DFT results

With mTASK, we obtain for PdTeO3 (P21/m) a hole effective mass mh* harmonically averaged over directions of 1.573 m_e.
Calculations on CaGeO3 wollastonite (P-1) (+2.4% biaxial strain in the (001) plane, other dimensions held) with DFT-r2SCAN (remark: doubtful) yield a hole effective mass mh* harmonically averaged over directions of 6.500 m_e.
Calculations on BaTa2S6 (C2/m, #12) (+1% biaxial strain in the (100) plane) with DFT-PBEsol yield a hole effective mass mh* harmonically averaged over directions of 0.485 m_e, an E(ε) − E(0) of 0.924 meV per atom and a ⟨σ∥⟩ (tension positive) of 0.709 GPa.
With DFT-PBEsol, we obtain for InGa3Al2P6 (P3m1, #156) a hole effective mass mh* harmonically averaged over directions of 0.337 m_e, a Hill-averaged shear modulus GH of 44.87 GPa, a Hill-averaged Young's modulus of 113.7 GPa, an elastic modulus C11 of 145.6 GPa and an elastic modulus C12 of 53.99 GPa.
Calculations on Mg3CdZn2O6 (P3m1, #156) with DFT-PBEsol yield a hole effective mass mh* harmonically averaged over directions of 0.785 m_e.
With GLLB-SC, we obtain for SnPbMg2Se2Te2 (P3m1, #156) (2 + 2 superlattice) a hole effective mass mh* harmonically averaged over directions of 0.816 m_e.
Calculations on ThIn2F6 (P-62m) with DFT-PBEsol yield a hole effective mass mh* harmonically averaged over directions of 1.160 m_e and a max. Γ phonon freq. (computed cell) of 436.0 cm^-1.
With rev-vdW-DF2, we obtain for HgTl2PbBr4 (C2/m, #12) (-1.5% biaxial strain in the (100) plane) a hole effective mass mh* harmonically averaged over directions of 0.495 m_e.
With DFT (LDA), we obtain for Al2GeSe (I-42d, #122) (-2.4% biaxial strain in the (001) plane, other dimensions held) a hole effective mass mh* harmonically averaged over directions of 0.468 m_e.
Calculations on Sc2InBN4 (Pm, #6) with SOGGA yield a hole effective mass mh* harmonically averaged over directions of 0.716 m_e.
Calculations on La2OSe2 (Ibam, #72) with DFT (LDA) yield a hole effective mass mh* harmonically averaged over directions of 0.435 m_e.
Calculations on ZnSiSbAs (C2, #5) (3 + 3 superlattice) with DFT-HSE06 yield a hole effective mass mh* harmonically averaged over directions of 0.265 m_e.
With DFT-PBEsol, we obtain for AlAsS3Se (P1, #1) (remark: doubtful) a hole effective mass mh* harmonically averaged over directions of 0.929 m_e.
With PBEsol+U, we obtain for BaPBiO6 (P312, #149) (remark: doubtful) a hole effective mass mh* harmonically averaged over directions of 4.543 m_e.
Calculations on MgCd2HgTe4 (P3m1, #156) with DFT-PBEsol yield a hole effective mass mh* harmonically averaged over directions of 0.116 m_e, a Hill-averaged shear modulus GH of 12.97 GPa, a Hill-averaged Young's modulus of 35.09 GPa, an elastic modulus C11 of 58.81 GPa and an elastic modulus C12 of 33.61 GPa.
With rVV10, we obtain for C24H14N2O2Te2 (P21/c, #14) (remark: doubtful) a hole effective mass mh* harmonically averaged over directions of 3.446 m_e.